1. tetragonal Au7Ca2Sn (P-4m2): r²SCAN bandwidth of hyperbolic dispersion 0.00 eV, average interband dielectric loss factor ε″ over the 800–2500 nm band 47
2. monoclinic Cd2Mg2STe3 (Cm): HSE polycrystalline longitudinal sound velocity 3.706 km s⁻¹, shear sound speed (polycrystalline) 1.842 km s⁻¹, θD from the mean sound velocity 195.0 K
3. cubic Al7Sb9 (331) (F-43m): r2SCAN+rVV10 surface formation energy 0.6 J/m²
4. LaRu2SiAs (I4mm), +0.5% biaxial strain in the (001) plane: MS-B86bl near-Fermi-level density of states (DOS, window half-width ≈ 0.2 eV) 0.418 states/eV per atom, E_strained − E_unstrained 0.703 meV atom⁻¹, ⟨σ∥⟩ (tension positive) 1.499 GPa
5. orthorhombic AuCs3Ge4 (Pmmn), electron carriers: r2SCAN + SOC (remark: The undoped crystal's own electrons and holes change the coefficient by 10 μV/K or more up to 10¹⁸ per cm³ at 900 K, and the second set's often at heavier doping and lower temperature too. Those values hang on the gap, and on giving electrons and holes the same relaxation time. r2SCAN usually makes a gap too narrow. HSE06 gives these bands a gap of 1.24 eV) absolute Seebeck coefficient S(T = 300 K) at doping level N = 1e+18 cm⁻³ -514 μV K⁻¹, absolute Seebeck coefficient S(T = 300 K) at doping level N = 1e+19 cm⁻³ -318 μV K⁻¹, absolute Seebeck coefficient S(T = 300 K) at doping level N = 1e+20 cm⁻³ -137 μV K⁻¹, absolute Seebeck coefficient S(T = 300 K) at doping level N = 1e+21 cm⁻³ -31 μV K⁻¹
6. cubic CaGeI6Rb2 (Fm-3m): r2SCAN + SOC valence-band spin-splitting energy 0.00 meV, k-linear spin-splitting coefficient of the valence band 0.00 eV Å, conduction-band spin splitting Δc 0.00 meV, spin-splitting parameter α of the conduction band 0.00 eV Å
7. Mg3Au2In (P4/mmm): GGA-PBEsol minimum optical phonon frequency ω_min at the Γ point (imaginary modes negative) 52.71 cm^-1
8. cubic BiPt4Sb3Sc4 (P-43m): r²SCAN net magnetic moment μ 0.0 μ_B/atom
9. triclinic GaIn2MnO6 (P1): r2SCAN+U shifted to the HSE06 gap refractive index extrapolated to infinite wavelength 2.08, ε_inf 4.32, RI at 589 nm 2.15, long-wavelength Δn 0.152, double refraction for 589 nm light 0.172, Vd 16
10. 3R-calcium disilicide (R-3m): r²SCAN net magnetic moment μ 0.0 μ_B/atom
11. Be/InP (110) stack: r2SCAN with HSE06 band edges (remark: this method failed a lab check: a barrier's change between two contacts on one III–V crystal; this method failed a lab check: a barrier's change between two nitrides or other such compounds on Si or Ge) Schottky barrier Φn -0.0817 eV, Schottky barrier Φp 1.42 eV
12. cubic BiLa12Si6 (Im-3): r²SCAN La 5d projected DOS at the Fermi level (states/eV per La atom) 1.08, La 4f projected DOS at the Fermi level (states/eV per La atom) 0.092, Si 3p projected DOS at the Fermi level (states/eV per Si atom) 0.14, Bi 6s projected DOS at the Fermi level (states/eV per Bi atom) 0.016, Bi 6p projected DOS at the Fermi level (states/eV per Bi atom) 0.043